DFT results

Compound  Space group  Case  Method  Remark  (0/1-) CTL above the VBM [eV]  (0/1-) CTL below the CBM [eV]
BaY4Si5O17  P2_1/m  Al atom occupying a Si lattice site, site 2e at 0.06 0.25 0.78  r²SCAN with HSE06 band edges  further charges may be stable  1.39  5.26